Simulation summary

We ran r2SCAN on Co5Mn7Po2 [Amm2] and found that its max. atomic moment is 3.75 μB and its FM stabilisation energy against the most favourable competing order is -86 meV per magnetic atom. When VWSn intermetallic [I4/mmm] is calculated with r2SCAN+SOC, the mean density of states in a window of roughly ±0.2 eV centred on EF is 0.857 states/eV per atom. When In2TeSe2 [I41md] is calculated with r2SCAN+rVV10, the conduction-band density-of-states effective mass is 0.20 m_e, the CB effective density of states at 300 K is 2.2e+18 cm^-3, the gap to the next-higher conduction band is 0.47 eV, the mh* is 2.0 m_e, the mdh* is 2.8 m_e and the hole effective density of states (Nv) at 300 K is 1.2e+20 cm^-3. We ran r2SCAN on BaCuO2Br [Cmcm] and found that its magnetic moment is 0.00 Bohr magnetons per atom.